First-principles data

1. Na4MgSi2Se6 (C2): PBEsol unit cell volume 603.1 Å³, number of formula units Z 2